First-principles data

In2Pt2Sr in I4/mmm by r2SCAN → d_NN(Pt–Pt) 2.62 Å, NN Pt–In separation 2.74 Å, NN Sr–Pt separation 3.41 Å
Ca4O9Ru2 in P2_1/c by r2SCAN → Ru 4d electron count per atom (filled states) 5.6, normalized first moment of the occupied Ru 4d projected density of states about the VBM -4.25 eV, O 2p electron count per atom (filled states) 5.1, normalized first moment of the occupied O 2p projected density of states about the VBM -2.75 eV
AuPPt4 in C2/c by r2SCAN → D(E_F) 0.42 per eV per atom
N2OZr2 in P1 by r2SCAN → second-order elastic constant C24 -0.4 GPa, second-order elastic constant C25 -0.2 GPa, second-order elastic constant C26 -8.3 GPa, second-order elastic constant C34 2.9 GPa, second-order elastic constant C35 1.2 GPa, second-order elastic constant C36 6.3 GPa
C5H7N3O3 in P2_1/c by SevenNet-0+D3(BJ) (machine-learned potential) → lowest zone-center optical phonon frequency (negative if imaginary) 27.83 cm⁻¹
cupric oxide (CuO) in I4/m by r²SCAN+U → calculated min. direct gap 1.45 eV
C15H12N4O2 in P-1 by r²SCAN+rVV10 → NN H–O separation 0.97 Å, NN H–N separation 1.02 Å, NN C–H separation 1.08 Å, NN C–N separation 1.16 Å, NN C–O separation 1.23 Å, d_NN(C–C) 1.39 Å
Ga4PdRhSc2 in Amm2 by r2SCAN → V_zz at the Rh nucleus 3.98 ×10²¹ V/m², EFG asymmetry (Rh) 0.56, V_zz at the Pd nucleus 5.15 ×10²¹ V/m², EFG asymmetry (Pd) 0.30, unsigned quadrupole coupling constant (QCC) of Pd 82.2 MHz, frequency of the uppermost Pd NQR line 24.2 MHz
Ga4Ni6Y in P-6m2 by r2SCAN → density ρ 8.03 g/cm^3, decomposition energy (negative if stable) 42 meV per atom, atomisation energy per atom 4.37 eV/atom, electronic DOS g(E_F) 0.62 per eV per atom
Fddd Sc2Te3(001) on P42/mnm MgF2(101) by r²SCAN+rVV10 → work of separation per unit area 0.55 J/m^2, shortest nearest-neighbor distance across the interface 2.13 Å, interface dipole potential step ΔV 0.56 eV
BaCaGaPt in Amm2 by r2SCAN → spectral width of the indefinite-permittivity range 0.00 eV, average interband contribution to Im(ε) in the 800–2500 nm range 25
Al4Co2O9 in P-3c1, start: HSE06 by GW (G0W0 from HSE06) → calculated energy band gap 4.53 eV